Compound	Space group	Theory	Remark	Result
MgPb3S4	#221	PBEsol	-	unit cell volume (8 atoms) 192.8 Å³
PdPtTa2	#38	EAM (force field)	-	unit cell volume 136.6 Å³; number of formula units Z 2; volume per atom 17.07 Å³
Ba2Bi2O2STe2	#12	SevenNet-0 (machine-learned potential)	-	unit cell volume (Z = 2) 524.7 Å³; volume per atom 29.15 Å³
La7Sn3N2	Cmmm	r2SCAN	-	unit cell volume (24 atoms) 662.4 Å³
AuGa2AlSb4	C2/m	vdW-DF-C09	-	unit cell volume (Z = 2) 387.9 Å³
MnNi6Pt	#123	LDA	doubtful	unit cell volume 86.87 Å³; number of formula units Z 1
In3K2Na2O8Sc	#166	r2SCAN	-	unit cell volume (hexagonal axes, 96 atoms) 1270 Å³; volume per atom 13.23 Å³
C2TiV2Zn	#194	r2SCAN	-	unit cell volume (12 atoms) 136.6 Å³